delafossite ScCuO2 (R-3m)
functional: SevenNet-0 (machine-learned potential)
cell volume V (hexagonal axes): 156.6 Å³
number of formula units Z: 3